Calculated properties

## iron fluoride FeF2 in #74
r2SCAN+U results
net magnetic moment: 0.00 μB/formula unit

## strontium cobalt tungsten oxide Sr2CoWO6 in #87
GGA-PBEsol results
remark: not the ground state
net magnetic moment: 3.0 μB/formula unit

## magnesium sulfide MgS4 in #5
r2SCAN+rVV10 results
net magnetic moment: 0.00 μB/formula unit

## K4PdSn4 intermetallic in #216
GGA-PBE results
net magnetic moment: 0.00 μB/formula unit

## CoAl intermetallic in #166
GGA-PBE results
remark: another spin order may be lower
net magnetic moment: 0.69 μB/formula unit

## Th3GeSi in #65
r²SCAN results
net magnetic moment: 0.00 μB/formula unit

## iron nickel boride FeNiB2 in #119
GGA-PBEsol results
remark: another spin order may be lower
net magnetic moment: 0.90 μB/formula unit

## CaCu3Ga2Ta2O12 in #201
r²SCAN results
net magnetic moment: 0.00 μB/formula unit

## rhodium thorium oxide Rh2Th2O7 in #227
HSE results
net magnetic moment: 0.00 μB/formula unit

## Ba2Ga3Ge in Fmmm
r²SCAN results
net magnetic moment: 0.00 μB/formula unit

## ScV2Ru3 intermetallic in #123
r²SCAN results
net magnetic moment: 0.68 μB/formula unit

## hafnium tantalum boride HfTaB3 in #63
r2SCAN+rVV10 results
net magnetic moment: 0.00 μB/formula unit

## RbPO3 in Cmc21
HSE results
net magnetic moment: 0.00 μB/formula unit

## imiterite (Ag2HgS2) in #14
rev-vdW-DF2 results
net magnetic moment: 0.00 μB/formula unit

## Pr15InI16O80 in C2
r²SCAN results
remark: 4f moments left out
net magnetic moment: 0.00 μB/formula unit

## β-Ge3N4
r2SCANh results
net magnetic moment: 0.00 μB/formula unit

## Ca2SiS4 in Pnma
r2SCAN+rVV10 results
net magnetic moment: 0.00 μB/formula unit

## hafnium titanium oxide HfTi2O3 in #174
r2SCAN+U results
net magnetic moment: 0.00 μB/formula unit

## manganese thorium niobium oxide MnThNb2O8 in #5
r2SCAN+U results
net magnetic moment: 0.00 μB/formula unit

## LaZnPb intermetallic in #194
r²SCAN results
net magnetic moment: 0.00 μB/formula unit

## lithium chromium selenide LiCrSe2 in #166
LDA results
remark: other calculations of this phase find no net moment
net magnetic moment: 3.0 μB/formula unit

## gallium ruthenium niobium oxide GaRuNbO6 in #2
r²SCAN results
net magnetic moment: 0.10 μB/formula unit

## HgZnSi2As4 in #82
r²SCAN results
net magnetic moment: 0.00 μB/formula unit

## KRaZrSbO6 in P4/nmm
r²SCAN results
net magnetic moment: 0.00 μB/formula unit